Computed values

crystal & symmetry & method & computed VBM–CBM gap [eV] \\
\hline
C$_{7}$H$_{4}$BrN & #14 & HSE & 4.50 \\
Hf$_{2}$Cu$_{2}$In & #127 & r²SCAN & 0.00 \\
InGaV2O8 & C2/m & SCAN+rVV10 & 3.54 \\
Ca4In2Te5 & R-3m & HSE & 0.87 \\